Simulation summary

Q: What does HSE06 give for the (10-1) monoclinic Rb3SmP2S8 surface (P21, monoclinic) (terminated by Rb over S, from the bulk band edges) (remark: 4f levels left out)?
A: The E_vac − E_VBM is 4.81 eV.

Task: estimate the r²SCAN result for orthorhombic La2NiPtSi4 (Amm2, orthorhombic).
Answer: V_zz(Ni) -0.08 ×10²¹ V/m², unsigned quadrupole coupling constant (QCC) of Ni 0.329 MHz and highest Ni NQR frequency 0.165 MHz

Task: estimate the r²SCAN result for TaV2Pt (Ama2).
Answer: V_zz(Ta) 14.7 ×10²¹ V/m², asymmetry parameter of the electric field gradient at Ta 0.44, unsigned quadrupole coupling constant (QCC) of Ta 1130 MHz and highest Ta NQR frequency 237 MHz

Task: estimate the r2SCAN+rVV10 result for tetragonal Y4SnBi2 (I-42d, tetragonal).
Answer: plasma frequency ω_p 1.70 eV, RMS Fermi velocity 2.86 ×10⁵ m/s, λ × ρ_0 52.9 ×10⁻¹⁶ Ω m², lowest Drude plasma frequency 1.67 eV, largest intraband plasma frequency 1.71 eV and figure of merit ρλ along the optimal transport axis 52.8 ×10⁻¹⁶ Ω m²

Task: estimate the HSE06 + SOC result for NbSe2Br2 (P-1).
Answer: thermopower of the undoped material at 900 K assuming DOS-proportional scattering -372 μV/K

Q: What does r²SCAN give for orthorhombic CaCuO2 (Cmmm, orthorhombic)?
A: The Pugh's ductility index (B/G) is 2.96, the longitudinal sound velocity is 6.21 km/s, the transverse elastic wave velocity v_t is 3.00 km/s, the average elastic wave velocity v_m is 3.37 km/s, the Debye characteristic temperature is 442 K and the lower limit of lattice thermal conductivity is 1.3 W/(m·K).

Q: What does r²SCAN give for monoclinic Mn3RhAl4 (P2/m, monoclinic)?
A: The elastic modulus c11 is 237 GPa, the elastic modulus c12 is 71.1 GPa, the elastic modulus c13 is 6.3 GPa, the elastic modulus c22 is 214 GPa, the elastic modulus c23 is 66.1 GPa and the elastic modulus c33 is 249 GPa.

Task: estimate the HSE06 + SOC result for hexagonal Ca2CuZn2P3 (P63/mmc, hexagonal).
Answer: intrinsic a-axis conductivity normalised by the relaxation time τ at 600 K 0.0025 ×10¹⁸ per Ω m s and intrinsic a-axis conductivity normalised by the relaxation time τ at 900 K 0.086 ×10¹⁸ per Ω m s

Q: What does r²SCAN give for monoclinic K2CaMn2Te4 (Cm, monoclinic) (remark: doubtful)?
A: The directionally averaged hole effective mass (harmonic mean) is 0.722 mₑ.

Q: What does r²SCAN give for the (001) orthorhombic TiRhSi surface (Pnma, orthorhombic) (terminated by Rh over Si)?
A: The surface relaxation Δz of the outer Rh atoms (relative to the slab center, outward positive) is -0.19 Å.

Q: What does r²SCAN give for recoil-free γ-ray resonance absorption by iridium-193 in monoclinic CoRuRh2Ir4 (P2/m, monoclinic)?
A: The site-averaged isomer shift δ_IS (rel. to Ir metal) is 0.58 mm/s.

Task: estimate the r2SCAN+rVV10 result for orthorhombic C10H8CdN6S2 (Cmce, orthorhombic).
Answer: layer height h from lowest to highest nucleus 8.54 Å, bulk layer spacing d 7.49 Å and nearest atom-pair distance across the interlayer gap 2.65 Å

Q: What does HSE06 give for cubic MgMo2O4 (Fd-3m, cubic)?
A: The theoretical smallest direct band-gap energy E_g,dir is 2.71 eV.

Q: What does r²SCAN give for tetragonal Ag4Sn (I4/m, tetragonal)?
A: The elastic modulus c16 is -14.8 GPa.

Task: estimate the r²SCAN result for TaNbN2 (P63mc).
Answer: E_f -1.32 eV atom⁻¹

Task: estimate the r2SCAN+rVV10 result for rhombohedral YBiSe3 (R3m, rhombohedral) (evaluated at temperature T = 300 K).
Answer: lattice thermal conductivity κ_L in the a direction 3.9 W/(m·K), lattice thermal conductivity along the b axis 3.9 W/(m·K) and lattice thermal conductivity κ_l in the c direction 1.2 W/(m·K)

Task: estimate the r²SCAN result for orthorhombic Ag14ZnGe (Amm2, orthorhombic).
Answer: Ag 4d partial density of states at the Fermi level per eV per Ag atom 0.045, Zn 3d partial density of states at the Fermi level per eV per Zn atom 0.007, Ge 4s partial density of states at the Fermi level per eV per Ge atom 0.090 and Ge 4p partial density of states at the Fermi level per eV per Ge atom 0.62

Q: What does r2SCAN+rVV10 with HSE06 band edges give for As_Te in orthorhombic Ba2Ge2Te5 (Pna21, orthorhombic) (4a site at x = 0.06, y = 0.68, z = 0.95, growth conditions giving the lowest defect formation energy)?
A: The defect formation energy ΔH_D,q (q = +1, E_F = E_V) is 1.20 eV, the defect formation energy ΔH_D,q (q = 0, E_F = E_V) is 0.85 eV and the defect formation energy ΔH_D,q (q = -1, E_F = E_V) is 1.26 eV.

Q: What does r2SCAN+rVV10 with HSE06 band edges give for a Mo0.25W0.75Te2/WSe2 van der Waals heterostructure (remark: this method failed a lab check: barrier for holes)?
A: The valence band lineup (WSe2 measured from Mo0.25W0.75Te2) is -0.382 eV.

Q: What does r²SCAN give for monoclinic Ni2Pd8Al (C2/m, monoclinic)?
A: The average atomic basin volume of nickel from Bader analysis is 11.1 Å³, the average atomic basin volume of palladium from Bader analysis is 15.8 Å³ and the average atomic basin volume of aluminum from Bader analysis is 6.8 Å³.

Task: estimate the r²SCAN result for tetragonal PdAg2Au (P4/mmm, tetragonal).
Answer: interband contribution to ε_2 at 3 eV 11 and interband contribution to ε_2 at 5 eV 4.4

Q: What does MACE-MPA-0+D3(BJ) (machine-learned potential) give for monoclinic YInCu2Te4 (P2/m, monoclinic)?
A: The lowest zone-center optical phonon frequency (negative if imaginary) is 10.81 1/cm.

Q: What does r²SCAN give for cubic Sc31MoAg32 (Im-3m, cubic)?
A: The shear modulus of elasticity is 29 GPa and the Young's modulus is 78 GPa.

Task: estimate the r2SCAN+rVV10 result for orthorhombic Pd2VTe6 (Pnnm, orthorhombic).
Answer: N(E_F) with SOC 0.41 per eV per atom